Simulation summary

## Ir<sub>2</sub>GeSi (No. 25)
r2SCAN meta-GGA results
unit cell volume: 56.84 Å³
number of formula units Z: 1

## Li<sub>2</sub>CN<sub>2</sub> (lithium cyanamide) (No. 139)
r2SCAN meta-GGA results
unit cell volume: 116.9 Å³
number of atoms in the cell: 10

## Cu<sub>4</sub>AlGa<sub>3</sub>O<sub>8</sub> (No. 164)
MACE-MPA-0 (machine-learned potential) results
unit cell volume: 178.5 Å³
number of formula units Z: 1
volume per atom: 11.16 Å³

## GaI (gallium monoiodide) (No. 63)
HSE06+D3 results
conventional cell volume (Z = 4): 235.3 Å³
volume per atom: 29.41 Å³

## ZrGa<sub>2</sub>Ge (No. 139)
rev-vdW-DF2 results
cell volume V: 140.2 Å³
number of formula units Z: 2

## Ti<sub>3</sub>Ge<sub>5</sub>As (No. 5)
r2SCAN meta-GGA results
cell volume V: 283.9 Å³
number of atoms in the cell: 18
volume per atom: 15.77 Å³

## AgBa3N (P63/mmc)
WC results
unit cell volume (Z = 2): 317.8 Å³
volume per atom: 31.78 Å³

## LaCu<sub>2</sub>CmO<sub>4</sub> (No. 166)
r2SCAN+U results
cell volume V (hexagonal axes): 420.7 Å³
number of atoms in the cell: 24